[r2SCAN+rVV10] ScTiNi4 [F-43m]: conventional cell volume = 304.6 Å³, number of formula units Z = 4